DFT results

Within HSE, RbCr$_{3}$O$_{8}$ (C2/m) is found to have a unit cell volume of 388.6 Å³ and a number of formula units Z of 2.
VNiGa (F-43m) was studied in r²SCAN, where its volume of the conventional unit cell equals 167.9 Å³ and its number of formula units Z equals 4.
Within GGA-PBEsol, LaMnGa (P4/nmm) is found to have a cell volume of 126.6 Å³ and a number of atoms in the cell of 6.
B3Sb2As (P3m1) was studied in PET-OMAD-S (machine-learned potential), where its cell volume (Z = 1) equals 98.44 Å³.